Crystal; Space group; Method; Volume-normalized absorption cross section of a small nanosphere in water (400–700 nm) [μm²/μm³]; Volume-normalized absorption cross section of a small nanosphere in water (700–1350 nm) [μm²/μm³]
SrPdGa2; R-3m; r2SCAN; 29; 7.2
TaNbW; Cmcm; r2SCAN; 12; 5.0
Pt2Ag4Au3; P-1; r2SCAN; 22; 5.1
Ba3Pd4Zn4; I-43m; r2SCAN; 23; 7.5
Ca2Ag5Al5; Pmmm; r2SCAN; 17; 6.9
BiMnSe2; R-3m; r²SCAN+rVV10; 22; 7.9
GaCr4S8; F-43m; r2SCAN; 7.6; 2.3
Ba2LaRhO6; Fm-3m; r2SCAN; 8.3; 2.1
Ta3Ru4Ge; Pmmm; r2SCAN; 7.3; 4.6
LuMnSi; Pnma; r2SCAN; 16; 5.1
CuAl; Cm; r2SCAN; 8.0; 2.9
Sc6Pd5Sb; Cmmm; r2SCAN; 24; 8.3
Ca2Pd6Zn9; P6/mmm; r2SCAN; 26; 4.3
La8SiP3Cl4; R-3m; r²SCAN+rVV10; 21; 21
ScV2Al20; Fd-3m; r2SCAN; 9.6; 2.7
Ir2ZnIn2; C2/c; r2SCAN; 16; 5.4
Y4IrAu3; P4/mmm; r2SCAN; 28; 7.0
LaCu9Si4; I4/mcm; r2SCAN; 13; 4.2
GdOs2Si2; I4/mmm; r2SCAN; 17; 9.1
NaCd6F12; R-3; r2SCAN; 1.4; 34
LaY2In2; Cmcm; r2SCAN; 16; 4.1
Ta6PdAu; Pm-3; r2SCAN; 11; 3.4
Ti2ZnGe3; Amm2; r2SCAN; 10; 4.8
La2Cu2Al; C2/c; r2SCAN; 22; 4.3
CuNi2Se4; Fd-3m; r2SCAN; 23; 7.2
VCuZn; I4mm; r2SCAN; 13; 5.6
Sc4CNS2; P2/m; r2SCAN; 9.1; 15
Ca3InAs2N; Immm; r2SCAN; 4.7; 2.3
Zr4NiGe; I422; r2SCAN; 17; 4.4
BaMgIrIn2; P4/mmm; r2SCAN; 12; 4.3
Zr2AsN; P63/mmc; r2SCAN; 14; 5.1
MgPdZn3; P21/m; r2SCAN; 15; 2.6